First-principles data

With DFT (r2SCAN), we obtain for W2Ru5AlB2 (space group P4/mbm) a L* of 79, a CIE 1976 a* coordinate of 0.00, a b* value of 2 and a CIE 1976 a,b chroma of 2.
Calculations on CH3EuO7S (space group P43) with r2SCAN+rVV10 yield an on-site magnetic moment m_Eu of 5.98 μB.
With hybrid DFT (HSE06), we obtain for ordered Al0.4In0.2Ga0.4As (space group Cm) (ε_biax = +2.4% in the (010) plane, all other strains zero) a theoretical minimum direct band gap of 1.077 eV, an E_strained − E_unstrained of 14.12 meV atom⁻¹ and a mean in-plane stress σ∥ (positive = tensile) of 3.737 GPa.
With r2SCAN with hybrid band edges, we obtain for a-Al0.9Be0.1O1.24N0.14 on top of GaN (remark: a learned potential made the glass) a valence band offset (barrier for holes) of 1.165 eV.
Calculations on BaLaZnRuO6 (space group P1) with DFT (r2SCAN) yield a conduction-band effective mass at 14° from the c axis of 2.8 m_0, an effective mass of electrons at an angle of 13° to the crystallographic b axis of 3.8 m_0 and an effective mass of conduction electrons along a direction inclined 2° to the reciprocal lattice vector a* of 23 m_0.
With DFT (r2SCAN), we obtain for ScAgCuIn (space group F-43m) a unit-cell edge length a of 6.566 Å, a ρ of 7.773 g/cc and a mean distance to the closest neighbouring atom of 2.843 Å.
With DFT (r2SCAN), we obtain for Sr2Mg3AlSn4 (space group P-4m2) an optical reflectivity R at 450 nm of 60 %, an optical reflectivity R at 550 nm of 50 %, an optical reflectivity R at 633 nm of 48 % and an optical reflectivity R at 650 nm of 48 %.
With hybrid DFT (HSE06), we obtain for Sb2SO5 (space group Cm) (5 GPa) a theoretical minimum direct band gap of 4.214 eV.
With r2SCAN+rVV10, we obtain for PtSi(101) deposited on ZrSe3(001) (remark: this method failed a lab check: work of separation) an ideal work of separation of 0.963 J m⁻².
With MACE-MPA-0 (machine-learned potential), we obtain for Pt3Co7 (space group Amm2) a bulk modulus B0 of 225 GPa.
With r2SCAN with HSE06 band edges, we obtain for substitutional erbium on the zirconium site in Cs2ZrF6 (space group P-3m1) (remark: further charges may be stable) a zero-phonon line (ZPL) for electron capture at q = 0 of 5.82 eV, a reorganisation energy λ for electron capture by a centre of charge 0 of 2.78 eV, a mean phonon energy Eph for capture of an electron by the 0 charge state of 45 meV, a lower limit of the Huang-Rhys parameter for electron capture at q = 0 of 62.1, a classical energy barrier to non-radiative electron capture by the defect in charge state 0 of 0.83 eV and a PL band maximum ħω_max for radiative capture of a CBM electron in charge state 0 of 3.04 eV.
Calculations on a neutral tungsten-site vacancy (next to 4 Ti and 4 W) in TiTaW2 (space group P-3m1) (supercell of 36 atoms) with r2SCAN+SOC yield a DOS within ~0.4 eV of EF of 1.024 states/eV per atom.
Calculations on interstitial H in YSbSe3 (space group P21/m) (in the growth that favours it most) with r2SCAN+rVV10 with HSE06 band edges yield a defect formation energy E^f for a mid-gap Fermi level of 1.55 eV.
Calculations on C5H15Cl2NPW (space group P-1) with r2SCAN+rVV10 yield a theoretical Eg of 2.33 eV.
Calculations on Rh2PdAuNi4Ge4 (space group I4mm) with HSEsol yield a V/N of 12.9 Å³ per atom.
Calculations on the Ba2NF(10-14) surface (space group R-3m) (outermost layer Ba, subsurface NF, from the bulk band edges) with hybrid DFT (HSE06) yield a VBM depth below vacuum of 2.45 eV.